Computed values

Within r²SCAN, orthorhombic MnFePt2 (Pmmm, orthorhombic) is found to have a cell volume of 57.12 Å³, a number of atoms in the cell of 4 and a volume per atom of 14.28 Å³.
Within HISS+SOC, Ga3AlAsSb3 (Pmm2) is found to have a cell volume of 214.9 Å³ and a number of formula units Z of 1.